Mn-Ir compound Mn2Ir (space group Cmcm, No. 63) by r²SCAN -> stabilisation energy of non-collinear magnetic order with respect to the lowest-energy collinear order 11.9 meV per magnetic atom, non-collinear energy gain ΔE at fixed cell and atomic positions 6.5 meV per magnetic atom, E(lowest coplanar or collinear) − E(noncoplanar) 0.0 meV per magnetic atom, stabilization energy of the most stable spin configuration found, collinear or not, relative to the trial's own configuration 11.9 meV per magnetic atom, angle between the closest noncollinear magnetic moments 157 degrees, net magnetization per magnetic atom after relaxation of the spin directions 0.00 μB